Simulation summary

1. MnIr3 in P63/mmc: r²SCAN quadrupole coupling size (Mn) 3.79 MHz, highest NQR line (Mn) 1.01 MHz
2. InY2CaN in #123: r²SCAN quadrupole coupling size (N) 0.153 MHz, highest NQR line (N) 0.114 MHz
3. BaPtS2O8 in #12: r²SCAN quadrupole coupling size (S) 4.97 MHz, highest NQR line (S) 2.59 MHz
4. Pd3NiLa2Ge4 in #115: r²SCAN quadrupole coupling size (Ni) 0.325 MHz, highest NQR line (Ni) 0.162 MHz
5. K3NaOsO6 in R-3c: r²SCAN quadrupole coupling size (Na) 3.98 MHz, highest NQR line (Na) 1.99 MHz, field gradient Vzz (O) 2.49 ×10²¹ V/m², field gradient's asymmetry (O) 0.21, quadrupole coupling size (O) 1.54 MHz, highest NQR line (O) 0.458 MHz
6. Au2CaSrP2 in #164: r²SCAN quadrupole coupling size (Ca) 0.064 MHz, highest NQR line (Ca) 0.014 MHz, field gradient Vzz (P) -6.12 ×10²¹ V/m², field gradient's asymmetry (P) 0.00
7. Ti6In2CO in Fm-3m: r²SCAN quadrupole coupling size (In) 8.92 MHz, highest NQR line (In) 1.48 MHz, field gradient Vzz (C) -0.56 ×10²¹ V/m², field gradient's asymmetry (C) 0.00, field gradient Vzz (O) -1.99 ×10²¹ V/m², field gradient's asymmetry (O) 0.00
8. C10H6CaN4O4 in #141: r2SCAN+rVV10 quadrupole coupling size (O) 8.24 MHz, highest NQR line (O) 2.40 MHz, field gradient Vzz (N) -9.14 ×10²¹ V/m², field gradient's asymmetry (N) 0.32, quadrupole coupling size (N) 4.52 MHz, highest NQR line (N) 3.75 MHz
9. Zr2Hf3As2 in #12: r²SCAN quadrupole coupling size (As) 36.8 MHz, highest NQR line (As) 21.1 MHz
10. PdCuSbSe3 in #19: r²SCAN quadrupole coupling size (Sb) 264 MHz, highest NQR line (Sb) 77.2 MHz
11. Bi4ThAc2La in #10: r2SCAN+rVV10 quadrupole coupling size (Th) 143 MHz, highest NQR line (Th) 42.5 MHz
12. TiThAsO in #129: r²SCAN quadrupole coupling size (Ti) 6.25 MHz, highest NQR line (Ti) 1.34 MHz, field gradient Vzz (As) -2.28 ×10²¹ V/m², field gradient's asymmetry (As) 0.04, quadrupole coupling size (As) 17.1 MHz, highest NQR line (As) 8.57 MHz
13. NiMgGe3 in #65: r²SCAN quadrupole coupling size (Ni) 12.1 MHz, highest NQR line (Ni) 6.08 MHz
14. Rh2CoGeO6 in #146: r2SCAN+U quadrupole coupling size (Ge) 14.0 MHz, highest NQR line (Ge) 2.34 MHz
15. NaAg2CuCl6 in P1: r2SCAN+U quadrupole coupling size (Cu) 72.6 MHz, highest NQR line (Cu) 36.3 MHz
16. RuNiSr2O6 in #128: r2SCAN+U quadrupole coupling size (Ni) 3.26 MHz, highest NQR line (Ni) 1.63 MHz, field gradient Vzz (Ru) -0.61 ×10²¹ V/m², field gradient's asymmetry (Ru) 0.00, quadrupole coupling size (Ru) 6.84 MHz, highest NQR line (Ru) 2.05 MHz
17. TaAmEu2O6 in #14: r²SCAN quadrupole coupling size (Ta) 354 MHz, highest NQR line (Ta) 69.2 MHz
18. Pu3AlCs2O12 in #12: r2SCAN+U quadrupole coupling size (Al) 5.03 MHz, highest NQR line (Al) 1.51 MHz
19. ZnCu2O4 in #141: r²SCAN quadrupole coupling size (Zn) 5.99 MHz, highest NQR line (Zn) 1.80 MHz, field gradient Vzz (O) -10.2 ×10²¹ V/m², field gradient's asymmetry (O) 0.10, quadrupole coupling size (O) 6.30 MHz, highest NQR line (O) 1.89 MHz
20. CrBr2F2 in #65: r2SCAN+U+rVV10 quadrupole coupling size (Br) 339 MHz, highest NQR line (Br) 190 MHz, field gradient Vzz (F) -9.11 ×10²¹ V/m², field gradient's asymmetry (F) 0.64
21. InTiNbO6 in P-31c: r²SCAN quadrupole coupling size (Ti) 7.20 MHz, highest NQR line (Ti) 1.54 MHz, field gradient Vzz (Nb) 5.20 ×10²¹ V/m², field gradient's asymmetry (Nb) 0.00, quadrupole coupling size (Nb) 40.2 MHz, highest NQR line (Nb) 6.70 MHz
22. Al3Cu2Pd2 in #166: r²SCAN quadrupole coupling size (Cu) 7.34 MHz, highest NQR line (Cu) 3.67 MHz
23. LiSrPaSe4 in Imma: r2SCAN+rVV10 quadrupole coupling size (Sr) 31.7 MHz, highest NQR line (Sr) 5.15 MHz, field gradient Vzz (Pa) 35.2 ×10²¹ V/m², field gradient's asymmetry (Pa) 0.58
24. RuInSbO6 in #102: r²SCAN quadrupole coupling size (Ru) 200 MHz, highest NQR line (Ru) 59.7 MHz, field gradient Vzz (Sb) 6.73 ×10²¹ V/m², field gradient's asymmetry (Sb) 0.22, quadrupole coupling size (Sb) 88.4 MHz, highest NQR line (Sb) 26.3 MHz